vacancy-ordered double perovskite Cs2PtBr6 in Fm-3m, electrons; HSE06 + spin-orbit coupling; peak thermoelectric power factor per relaxation time at room temperature: 8.7 ×10¹⁰ W/(m K² s); peak thermoelectric power factor per relaxation time at 600 K: 22 ×10¹⁰ W/(m K² s); peak thermoelectric power factor per relaxation time at 900 K: 33 ×10¹⁰ W/(m K² s)